First-principles data

* Cr1 V7 (space group I4/mmm), +3% (001) biaxial strain, out-of-plane dimension fixed: DFT-PBEsol lowest zone-center optical phonon frequency (negative if imaginary) 140.9 cm^-1
* Ge1 Ni8 (space group I4/mmm): DFT-r2SCAN frequency-pressure slope of the highest phonon mode 2.7 cm-1/GPa, Grueneisen coefficient of the highest-lying vibrational mode 2.05, lowest mode Grüneisen constant from 50 cm-1 upwards 1.84, incompressibility 206 GPa
* P-4m2 AlInAs2(112) [zincblende (110)] on P63/mmc WSe2(0001): r2SCAN+rVV10 work of separation W_sep 0.25 J/m^2, shortest interatomic distance across the interface 3.42 Å, dipole potential step across the interface 0.05 eV
* As1 C2 Si1 Ta4 (space group P-6m2): DFT-r2SCAN magnitude of CQ(As) 7.79 MHz, highest-frequency As NQR line 3.90 MHz